At the r2SCAN+rVV10 shifted to the HSE06 gap level, rhombohedral Tl3CeBi3S8 (R-3m) shows an index of refraction at 589 nm for light polarized perpendicular to the c-axis of 3.59 and a real part of the refractive index for E ∥ c at 589 nm of 3.51. According to r2SCAN+rVV10 shifted to the HSE06 gap, tetragonal U(P2S6)2 (I41/a) has an index of refraction at 589 nm for light polarized perpendicular to the c-axis of 2.25 and a real part of the refractive index for E ∥ c at 589 nm of 2.49. At the r2SCAN shifted to the HSE06 gap level, LiIO4 (P21/c) shows a principal refractive index at 589 nm (48° from a) of 1.79, a n_b(589 nm) of 1.81 and a principal index of refraction at λ = 589 nm with vibration direction 25° from c of 1.81. At the r2SCAN+rVV10 shifted to the HSE06 gap level, monoclinic CeH2Cl6 (C2/c) shows a principal refractive index at 589 nm (48° from a) of 1.89, a n_b(589 nm) of 2.02 and a principal index of refraction at λ = 589 nm with vibration direction 38° from c of 2.05. At the r2SCAN shifted to the HSE06 gap level, orthorhombic RbSbB2O6 (Pmn21) shows a n_a(589 nm) of 1.67, a n_b(589 nm) of 1.63 and a real part of the refractive index for E ∥ c at 589 nm of 1.67. At the r2SCAN shifted to the HSE06 gap level, triclinic Cu4P3Se4 (P-1) shows a RI at 589 nm (vibration direction 51° from b) of 3.50, a principal index of refraction at λ = 589 nm with vibration direction 31° from c of 3.55 and a principal refractive index at 589 nm (48° from a) of 3.96. According to r2SCAN+U shifted to the HSE06 gap, 12R-Ba4CeMn3O12 has an index of refraction at 589 nm for light polarized perpendicular to the c-axis of 2.25 and a real part of the refractive index for E ∥ c at 589 nm of 2.35. At the r2SCAN shifted to the HSE06 gap level, LaAgW2O8 (P-1) shows a RI at 589 nm (vibration direction 19° from b) of 2.10, a principal refractive index at 589 nm (16° from a) of 2.20 and an index of refraction at 589 nm almost perpendicular to the ab-plane of 2.36. At the r2SCAN+rVV10 shifted to the HSE06 gap level, monoclinic Cs2RuI2F4 (C2/m) shows a real part of the refractive index for E ∥ c at 589 nm of 1.67, a n_b(589 nm) of 1.69 and an index of refraction for 589 nm light polarized perpendicular to the bc-plane of 2.47. According to r2SCAN shifted to the HSE06 gap, monoclinic RbAu(IO3)4 (C2) has a n_b(589 nm) of 1.97, a principal refractive index at 589 nm (3° from a) of 2.11 and an index of refraction at 589 nm almost perpendicular to the ab-plane of 2.21. According to r2SCAN+rVV10 shifted to the HSE06 gap, Rb3La3NpSe8 (R-3m) has an index of refraction at 589 nm for light polarized perpendicular to the c-axis of 2.36 and a real part of the refractive index for E ∥ c at 589 nm of 2.15. According to r2SCAN+rVV10 shifted to the HSE06 gap, monoclinic C15H16N2OS (P21) has a n_b(589 nm) of 1.79, a principal refractive index at 589 nm (19° from a) of 1.80 and a principal index of refraction at λ = 589 nm with vibration direction 19° from c of 1.90. According to r2SCAN shifted to the HSE06 gap, orthorhombic CuP3O9 (P212121) has a n_a(589 nm) of 2.10, a n_b(589 nm) of 2.10 and a real part of the refractive index for E ∥ c at 589 nm of 2.13. At the r2SCAN+rVV10 shifted to the HSE06 gap level, monoclinic Cs3HoEr2Te6 (C2/m) shows a refractive index n for 589 nm light polarised normal to (001) of 2.61, a n_a(589 nm) of 2.80 and a n_b(589 nm) of 2.80. According to r2SCAN+rVV10 shifted to the HSE06 gap, C15H7F3N2OS (P-1) has a RI at 589 nm (vibration direction 45° from b) of 1.64, a principal index of refraction at λ = 589 nm with vibration direction 47° from c of 1.82 and a principal refractive index at 589 nm (27° from a) of 2.06. At the r2SCAN+rVV10 shifted to the HSE06 gap level, monoclinic C10H16Cl2Si2 (P21/c) shows an index of refraction at 589 nm almost perpendicular to the ab-plane of 1.69, a n_b(589 nm) of 1.71 and a principal refractive index at 589 nm (6° from a) of 1.73. At the r2SCAN+rVV10 shifted to the HSE06 gap level, orthorhombic Tl2PbPaCl8 (Pmmm) shows a n_a(589 nm) of 1.93, a n_b(589 nm) of 1.95 and a real part of the refractive index for E ∥ c at 589 nm of 1.94. At the r2SCAN shifted to the HSE06 gap level, tetragonal RbLiFeSe2 (I-4m2) shows an index of refraction at 589 nm for light polarized perpendicular to the c-axis of 2.21 and a real part of the refractive index for E ∥ c at 589 nm of 2.09. At the r2SCAN+rVV10 shifted to the HSE06 gap level, KNaCdTe2 (I-4m2) shows an index of refraction at 589 nm for light polarized perpendicular to the c-axis of 2.72 and a real part of the refractive index for E ∥ c at 589 nm of 2.93. According to r2SCAN+rVV10 shifted to the HSE06 gap, orthorhombic La3SbS6 (Cmc21) has a n_a(589 nm) of 2.80, a n_b(589 nm) of 3.22 and a real part of the refractive index for E ∥ c at 589 nm of 3.16. At the r2SCAN shifted to the HSE06 gap level, monoclinic CsThReN4 (P21/m) shows a refractive index n for 589 nm light polarised normal to (001) of 2.19, a n_b(589 nm) of 2.26 and a n_a(589 nm) of 2.54. According to r2SCAN+rVV10 shifted to the HSE06 gap, triclinic Ba(NH3)2Se2 (P-1) has a n_a(589 nm) of 1.98, a RI at 589 nm (vibration direction 8° from b) of 1.98 and an index of refraction at 589 nm almost perpendicular to the ab-plane of 2.22. At the r2SCAN shifted to the HSE06 gap + spin-orbit coupling level, orthorhombic LiBi3O4Br2 (Amm2) shows a n_a(589 nm) of 2.47, a n_b(589 nm) of 2.48 and a real part of the refractive index for E ∥ c at 589 nm of 2.29. At the r2SCAN+U+rVV10 shifted to the HSE06 gap level, tetragonal Cs2MnBr4Cl2 (I4/mmm) shows an index of refraction at 589 nm for light polarized perpendicular to the c-axis of 2.31 and a real part of the refractive index for E ∥ c at 589 nm of 2.59.